[rVV10] rhombohedral NbS₂H in R3m, #160: bulk modulus = 58 GPa
[r²SCAN+rVV10] monoclinic PdTe₂O₅ in C2/c, #15: bulk modulus = 46 GPa
[r²SCAN+U] tetragonal Lu₂CrTaO₇ in P4₁22, #91: bulk modulus = 177 GPa
[r²SCAN] orthorhombic Ti₆InSb in Amm2, #38: bulk modulus = 114 GPa
[PET-MAD-S 1.6+D3(BJ) (machine-learned potential)] monoclinic Cs₄Pb₃GeSb₄ in Cm, #8: bulk modulus = 21 GPa
[r²SCAN+rVV10] rhombohedral TlScSe₂ in R3̄m, #166: bulk modulus = 51 GPa
[PBEsol] hexagonal ordered ScSe₀.₅S₀.₅ in P6₃/mmc, #194: bulk modulus = 102 GPa
[r²SCAN+U] monoclinic Li₂FeO₃ in C2/m, #12: bulk modulus = 106 GPa
[r²SCAN] monoclinic CaCuSiO₄·H₂O in P2₁/c, #14: bulk modulus = 95 GPa
[r²SCAN] hexagonal TmMn₂ in P6₃/mmc, #194: bulk modulus = 58 GPa
[r²SCAN+rVV10] monoclinic Sn₂SF₂ in C2/m, #12: bulk modulus = 23 GPa
[PBEsol] hexagonal NbNi₃ in P6₃/mmc, #194: bulk modulus = 235 GPa
[r²SCAN] MoNiCu in P-6m2: bulk modulus = 236 GPa
[r²SCAN] Ba2Au3Zn4Bi in P-4m2: bulk modulus = 61 GPa
[r²SCAN] monoclinic MnFeNi₄ in C2/m, #12: bulk modulus = 183 GPa
[r²SCAN] Pd2AlSn3 in Pn-3m: bulk modulus = 97 GPa